DFT (r2SCAN) predicts that PbO2 [P-3m1, No. 164] has a net moment of 0.00 μB/formula unit.